First-principles data

With r2SCAN, we obtain for Er₂Si₂O₇ (erbium disilicate) (space group C2/m, #12) a bulk modulus (K) of 154 GPa.
With r2SCAN, we obtain for BiNb₆S₈ (space group P3̄, #147) a bulk modulus (K) of 88.7 GPa.
With r2SCAN, we obtain for CuNbO₃ (space group P2₁/c, #14) a bulk modulus (K) of 181 GPa.